formula & space group & method & result \\
\hline
Ba2ZrTiO6 & Fm-3m, no. 225 & DFT-PBEsol & unit cell volume 540.6 Å³; number of formula units Z 4; volume per atom 13.51 Å³ \\
Ca3Ni7Si2 & R-3m & MACE-MPA-0 (machine-learned potential) & volume of the unit cell (hexagonal axes, Z = 3) 539.2 Å³ \\
RaBa3Ta2O9 & P-6, no. 174 & DFT-r2SCAN & unit cell volume 270.8 Å³; number of formula units Z 1 \\
Pd2Pt3B2 & C2/m, no. 12 & DFT-r2SCAN & unit-cell volume 182.0 Å³; number of atoms in the cell 14 \\
L10 PtPd & - & vdW-DF-C09 & cell volume V 29.66 Å³; number of atoms in the cell 2; volume per atom 14.83 Å³ \\
Sb2O5 & Fdd2, no. 43 & DFT-PBEsol & cell volume V 808.5 Å³; number of atoms in the cell 56 \\
Cu2ZnSiSe4 & Pmn2_1, no. 31 & DFT-r2SCAN & cell volume (Z = 2) 337.8 Å³; volume per atom 21.11 Å³ \\
monoclinic CoV2O6 & - & r2SCAN+U & unit cell volume 201.1 Å³; number of formula units Z 2 \\
SrAl2Te4 & I422, no. 97 & DFT-r2SCAN & volume of the unit cell (14 atoms) 474.0 Å³; volume per atom 33.86 Å³ \\
BaSnS3 & Pnma, no. 62 & DFT-r2SCAN & cell volume V (Z = 4) 498.0 Å³; volume per atom 24.90 Å³ \\
KNaPtTe2 & Cmc2_1, no. 36 & r2SCAN+rVV10 & unit cell volume (20 atoms) 588.8 Å³; volume per atom 29.44 Å³ \\
BaAgSi3 & I4mm, no. 107 & AM05 & unit cell volume (10 atoms) 203.8 Å³; volume per atom 20.38 Å³ \\